First-principles data

Q: What does DFT (LDA) give for PbSn4GeSi2 [I-4]?
A: The unit cell volume is 451.4 Å³ and the number of atoms in the cell is 16.

Task: estimate the DFT-PBEsol result for NiCo2FeB2 [Fmm2].
Answer: cell volume V 204.0 Å³ and number of atoms in the cell 24

Task: estimate the DFT-PBE result for SbAuS3 [C2/c].
Answer: unit cell volume (20 atoms) 472.4 Å³ and volume per atom 23.62 Å³

Q: What does vdW-DF-cx give for ScHF [R-3m]?
A: The unit cell volume (hexagonal axes) is 202.9 Å³ and the number of atoms in the cell is 18.

Task: estimate the PET-OMat-S (machine-learned potential) result for Al2Ga3In3As8 [P3m1].
Answer: unit cell volume 414.1 Å³ and number of formula units Z 1

Q: What does PET-OMat-S (machine-learned potential) give for Cu2Ni3La [P6/mmm]?
A: The unit cell volume (Z = 1) is 88.48 Å³.

Q: What does mBEEF give for BiAlCdTe [R3m]?
A: The volume of the conventional unit cell (hexagonal axes) is 402.4 Å³ and the number of formula units Z is 3.

Q: What does hybrid DFT (HSE06) give for Cu2InRh [Pmm2]?
A: The conventional cell volume (8 atoms) is 117.4 Å³.